In3AsP2 [Imm2] | DFT (r2SCAN) | magnetic moment per formula unit 0.00 μB
LiGeO2F [P21/m] | r2SCAN+rVV10 | magnetic moment per formula unit 0.00 μB
YbZn2P2 [P-3m1] | DFT (r2SCAN) | magnetic moment per formula unit 0.00 μB
Ta2NbRu [Fm-3m] | DFT (r2SCAN) | magnetic moment per formula unit 0.00 μB
Ca2PtIrO6 [C2/m] | DFT (r2SCAN) | magnetic moment per formula unit 0.00 μB
Co3(C4O4)2(OH)2 [C2/m] | DFT (r2SCAN) | magnetic moment per formula unit 9.00 μB
V2PTe2 [R-3m] | r2SCAN+rVV10 | magnetic moment per formula unit 0.00 μB
LiLa3MnO7 [P21/m] | PBE+U | magnetic moment per formula unit 0.00 μB
zinc orthovanadate [P21/c] | DFT (r2SCAN) | magnetic moment per formula unit 0.00 μB
Co2Cu4AgAl [Pmm2] | DFT-PBEsol (remark: another spin order may be lower) | magnetic moment per formula unit 1.69 μB
Co2NiAg [I4/mmm] | DFT (r2SCAN) (remark: another spin order may be lower) | magnetic moment per formula unit 4.54 μB
Nb2H3 [Fdd2] | DFT (r2SCAN) | magnetic moment per formula unit 0.00 μB
NbRuPd2 [P4/mmm] | DFT (r2SCAN) | magnetic moment per formula unit 0.00 μB
Fe4O5 [Cmcm] | optB88-vdW (remark: in its own antiferromagnetic order) | magnetic moment per formula unit 0.00 μB
PtNi4 [I4/m] | DFT-PBEsol | magnetic moment per formula unit 2.95 μB
CaCu2O2 [P41212] | r2SCAN+U | magnetic moment per formula unit 0.00 μB
CuMgScS3 [R3m] | r2SCAN+rVV10 | magnetic moment per formula unit 0.00 μB
Ti2FeCo9 [P4/mmm] | PBEsol+SOC (remark: another spin order may be lower) | magnetic moment per formula unit 11.36 μB
CsNiF4 [Pmma] | r2SCAN+U | magnetic moment per formula unit 0.00 μB
K2PbMnV2O8 [P-3m1] | DFT-PBEsol (remark: another spin order may be lower) | magnetic moment per formula unit 5.00 μB
NiPd15B8 [Cm] | DFT (r2SCAN) | magnetic moment per formula unit 0.00 μB
TaW3 [Immm] | r2SCAN+rVV10 | magnetic moment per formula unit 0.00 μB
Ti18C15N [C2/m] | DFT (r2SCAN) | magnetic moment per formula unit 0.00 μB
thallium bismuth telluride [R-3m] | DFT (r2SCAN) | magnetic moment per formula unit 0.00 μB